Within r2SCAN, Co4AgGa5 (space group P4/mmm) is found to have an elastic constant (C11) of 224 GPa, an elastic constant (C12) of 118 GPa, an elastic constant (C13) of 112 GPa, an elastic constant (C33) of 197 GPa, an elastic constant (C44) of 53.9 GPa and an elastic constant (C66) of 94.0 GPa.
Within r2SCAN, TiNb2C3 (space group C2/m) is found to have an elastic constant (C44) of 228 GPa, an elastic constant (C55) of 229 GPa, an elastic constant (C66) of 210 GPa, an elastic constant (C15) of -31.2 GPa, an elastic constant (C25) of 31.1 GPa and an elastic constant (C35) of -0.9 GPa.
Sc2Zr3NbN6 (space group C2/m) was studied in r2SCAN, where its elastic constant (C44) equals 188 GPa, its elastic constant (C55) equals 188 GPa, its elastic constant (C66) equals 158 GPa, its elastic constant (C15) equals -30.0 GPa, its elastic constant (C25) equals 28.4 GPa and its elastic constant (C35) equals 3.6 GPa.
Within r2SCAN+rVV10, ZrTeSeS (space group P21/m) is found to have an elastic constant (C44) of 19.0 GPa, an elastic constant (C55) of 12.0 GPa, an elastic constant (C66) of 25.2 GPa, an elastic constant (C15) of 4.5 GPa and an elastic constant (C35) of -3.4 GPa.